Computed values

formula  space group  theory  result
ZnSbF5  Cc  DFT (r2SCAN)  unit cell volume (Z = 4) 416.6 Å³
K2VSbSe2S3  Pnma  r2SCAN+rVV10  cell volume V 1026 Å³; number of atoms in the cell 36